r2SCAN meta-GGA predicts that BaHfS3 (Pnma) has a static relative permittivity of 48.5.
Experiment gives CaSO4 (anhydrite, Cmcm) a static permittivity of 6.09 (60 Hz, 250 mesh powder in liquid, powder in dielectric liquid). r2SCAN meta-GGA gives hexagonal CaSO<sub>4</sub> (P6<sub>4</sub>22) a static relative permittivity of 6.0.
Measurements on NbYbSr2O6 (P21/c) find a static permittivity of 31 (ceramic, microwave frequency). HSE06+D3 gives double perovskite NbYbSr<sub>2</sub>O<sub>6</sub> a static relative permittivity of 27.6.
r2SCAN meta-GGA predicts that hexagonal Ga<sub>2</sub>CuAgO<sub>4</sub> (P-6m2) has a static relative permittivity of 10.3.
r2SCANh gives perovskite WLaN<sub>3</sub> a static relative permittivity of 71.1.
r2SCAN+D3(BJ) predicts that CuCNS (P63mc) has a static relative permittivity of 5.3.
Experiment gives Gd2O3 (Ia-3) a static permittivity of 16. r2SCAN and HSE06 gives rhombohedral Gd<sub>2</sub>O<sub>3</sub> (R-3c) a static relative permittivity of 16.8.
r2SCAN meta-GGA gives orthorhombic PbHf<sub>3</sub>O<sub>8</sub> (Immm) ((001) plane strained biaxially by -1%) a static relative permittivity of 22.8.
r2SCAN meta-GGA gives CuAu-ordered GaAs<sub>0.5</sub>P<sub>0.5</sub> a static relative permittivity of 12.3.
In experiments on GaP (F-43m), the static permittivity is 11.1 (zincblende, 298 K). r2SCANh predicts that zinc-blende GaP (F-43m) has a static relative permittivity of 10.9.
DFT (PBEsol) predicts that RbHSe (P21/m) has a static relative permittivity of 6.3.
r2SCAN meta-GGA predicts that Rb4SSe (P4/mmm) (+1% biaxial strain in the (001) plane) has a static relative permittivity of 5.9.